Computed values

When the cubic LaSe (100)/sillenite Bi12SiO20 (100) contact is calculated with r²SCAN+rVV10 with HSE06 band edges (remark: this method failed a lab check: a barrier's change between two metals on one substrate), the Φ_Bp is 3.13 eV.
We ran r²SCAN with hybrid band edges on amorphous Ga0.6Nb0.4O1.9/4H-SiC (remark: a learned potential made the glass) and found that its valence band discontinuity ΔE_v (positive if higher in the semiconductor) is 2.543 eV.
We ran r²SCAN with HSE06 band edges on AuCa on amorphous Al2O3 (remark: a learned potential made the glass; doubtful) and found that its Φ_Bp is 5.02 eV.
When crystalline Hf on amorphous HfO2, with 4.5 interfacial O atoms per nm² is calculated with r²SCAN with HSE06 band edges (remark: a learned potential made the glass; doubtful), the Φ_Bp is 4.363 eV.
We ran r²SCAN with hybrid band edges on amorphous Si0.7B0.3O1.85 on monolayer WSe2 (remark: a learned potential made the glass; this method failed its lab check) and found that its valence band discontinuity ΔE_v (positive if higher in the semiconductor) is 6.232 eV.
When Sc on amorphous HfO2 is calculated with r²SCAN with HSE06 band edges (remark: a learned potential made the glass; doubtful), the Φ_Bp is 4.49 eV.
When largely disordered ScTi on amorphous HfO2, with 7 interfacial O atoms per nm² is calculated with r²SCAN with HSE06 band edges (remark: a learned potential made the glass; doubtful), the Φ_Bp is 4.523 eV.
When crystalline Ta3Ni on amorphous HfO2, with 4.5 interfacial O atoms per nm² is calculated with r²SCAN with HSE06 band edges (remark: a learned potential made the glass; doubtful), the Φ_Bp is 3.973 eV.